Computed values

Formula  Symmetry  Functional  Unit cell volume [Å³]  Number of formula units Z
In2KTlO2  Cm  PET-MAD-S 1.6 (machine-learned potential)  267.2  2